DFT results

| Formula | Symmetry | Method | Theoretical lowest direct bandgap [eV] | Theoretical E_gap with SO coupling [eV] |
|---|---|---|---|---|
| RbSnGeCl5 | C2/c | r2SCAN+rVV10 | 2.59 | 2.38 |